Task: estimate the r2SCAN result for KTi₂SbO₆ in C2/c, #15.
Answer: cell volume V 658.0 Å³, number of formula units Z 4 and volume per atom 16.45 Å³

Q: What does LDA give for LiYRhSb in F4̄3m, #216?
A: The cell volume (Z = 4) is 275.7 Å³.

Task: estimate the r2SCAN result for BaTa₁₂S₁₆ in Cm, #8.
Answer: unit cell volume 1083 Å³ and number of formula units Z 2

Q: What does r2SCANh give for AgMnFeO₄ in P2/c, #13?
A: The conventional cell volume (Z = 2) is 182.6 Å³.

Q: What does PET-OMAD-S (machine-learned potential) give for Pd in Fm-3m?
A: The cell volume V (4 atoms) is 58.14 Å³ and the volume per atom is 14.54 Å³.

Q: What does r2SCAN give for Sc₈Ni₂Rh in C2/m, #12?
A: The unit cell volume (Z = 2) is 433.4 Å³.

Task: estimate the r2SCAN result for LaCu₂P₂ in I4/mmm, #139.
Answer: conventional cell volume (10 atoms) 170.7 Å³ and volume per atom 17.07 Å³

Task: estimate the PBEsol result for Ba₂RuSnO₆ in P4/mmm, #123.
Answer: unit cell volume 133.8 Å³ and number of atoms in the cell 10

Q: What does r2SCAN give for Pd10InGaAs2 in P4/mmm?
A: The cell volume (14 atoms) is 220.9 Å³.

Q: What does AM05 give for VSn3O8 in Immm?
A: The unit cell volume (24 atoms) is 285.5 Å³.

Task: estimate the PET-OMat-S (machine-learned potential) result for LaLu2Zn in P4mm.
Answer: volume of the unit cell 111.8 Å³ and number of atoms in the cell 4

Task: estimate the r2SCAN result for Cu5Be10Co3Ga2O10 in P3m1.
Answer: unit cell volume 262.8 Å³, number of formula units Z 1 and volume per atom 8.760 Å³

Q: What does PBEsol give for Zr₂CN in P4/nmm, #129?
A: The volume of the conventional unit cell (Z = 2) is 98.15 Å³.

Q: What does r2SCAN+rVV10 give for CdInAlTeSe₃ in P1, #1?
A: The unit cell volume is 199.8 Å³ and the number of atoms in the cell is 7.

Q: What does PBEsol give for MnP-type PdGe in Pnma?
A: The unit cell volume is 126.7 Å³ and the number of atoms in the cell is 8.

Task: estimate the MACE-MPA-0 (machine-learned potential) result for Rb2CuMnCl6 in P-3m1.
Answer: volume of the conventional unit cell (Z = 1) 269.1 Å³

Q: What does PET-OMat-S (machine-learned potential) give for PdAs₂ (palladium diarsenide) in C2/c, #15?
A: The cell volume is 246.6 Å³ and the number of atoms in the cell is 12.

Task: estimate the r2SCAN result for Cu₃Bi₃Sn₂ in P4mm, #99.
Answer: cell volume V (8 atoms) 181.7 Å³ and volume per atom 22.71 Å³

Task: estimate the PBEsol result for MnP-type nickel monogermanide.
Answer: unit cell volume 105.0 Å³, number of formula units Z 4 and volume per atom 13.13 Å³

Task: estimate the r2SCAN result for La₃Co in Pnma, #62.
Answer: cell volume 479.0 Å³ and number of formula units Z 4

Q: What does PET-OMATPES (a learned potential that was trained on r2SCAN), at its own relaxed structure and not DFT's give for Nb5Ge3 in I4/mcm?
A: The unit-cell volume (32 atoms) is 538.2 Å³ and the volume per atom is 16.82 Å³.

Q: What does HSE06 give for rutile tin(IV) oxide in P4₂/mnm, #136?
A: The conventional cell volume is 72.12 Å³ and the number of atoms in the cell is 6.

Task: estimate the r2SCAN result for AlPTeSe₃ in P1, #1.
Answer: cell volume V 173.1 Å³ and number of formula units Z 1

Q: What does PBE give for Ir₂Be in I4/mmm, #139?
A: The conventional cell volume (Z = 2) is 72.96 Å³.